monoclinic BaTiO3 (P21/m) | hybrid DFT (HSE06) | calculated band gap 5.27 eV [observed: BaTiO3 (perovskite, P4mm): band gap 3.3 eV (approximate)]